Calculated properties

GGA-PBE predicts that EuAsCl in Pnma, orthorhombic has a cell volume V (12 atoms) of 310.9 Å³.
r²SCAN+rVV10 gives hafnium iron phosphide (Hf2FeP2) in P-3m1, trigonal a conventional cell volume of 154.9 Å³, a number of atoms in the cell of 10 and a volume per atom of 15.49 Å³.
GGA-PBEsol predicts that Sc3Se2SF3 in R32 has a conventional cell volume (hexagonal axes, Z = 3) of 401.7 Å³.
LDA predicts that CdZn4SeTe4 in R-3m, rhombohedral has a unit cell volume (hexagonal axes) of 667.2 Å³ and a number of atoms in the cell of 30.
r²SCAN+rVV10 gives zirconium titanium zinc nitride (ZrTi3Zn2N2) in Pm, monoclinic a unit cell volume of 108.6 Å³, a number of formula units Z of 1 and a volume per atom of 13.57 Å³.
r²SCAN+D3 gives hexagonal YSF a conventional cell volume (Z = 4) of 234.7 Å³ and a volume per atom of 19.56 Å³.
r²SCAN predicts that calcium uranium hafnium nitride (Ca2UHfN4) in P2/m, monoclinic has a cell volume (Z = 1) of 112.0 Å³.
HISS predicts that MgNb2Ni3 in P4/mmm has a volume of the unit cell of 81.92 Å³ and a number of atoms in the cell of 6.
GGA-PBEsol predicts that the La-Cu-In compound LaCu4In in F-43m, cubic has a volume of the unit cell of 388.5 Å³ and a number of formula units Z of 4.
MACE-MPA-0+D3(BJ) (machine-learned potential) predicts that SrNiSO6 in P312, trigonal has a unit-cell volume of 106.3 Å³ and a number of formula units Z of 1.
HSEsol predicts that stannite-type Cu2CdSiTe4 has a unit cell volume (16 atoms) of 436.0 Å³.
r²SCAN predicts that sodium molybdenum oxide (Na2MoO4) in R-3, rhombohedral has a unit-cell volume (hexagonal axes) of 2271 Å³ and a number of atoms in the cell of 126.
r²SCAN+D3(BJ)-ATM gives RbMgSbI6 in P312, trigonal a volume of the unit cell of 401.0 Å³ and a number of formula units Z of 1.
MACE-MPA-0 (machine-learned potential) predicts that hafnium molybdenum silicide (HfMoSi) in Pnma, orthorhombic has a conventional cell volume of 198.0 Å³ and a number of atoms in the cell of 12.
optB88-vdW gives the Nb-Fe compound NbFe2 in I4/mmm, tetragonal a volume of the conventional unit cell of 81.60 Å³, a number of formula units Z of 2 and a volume per atom of 13.60 Å³.
r²SCAN+D3(BJ) predicts that SbN in C2/m, monoclinic has a cell volume of 241.4 Å³ and a number of atoms in the cell of 8.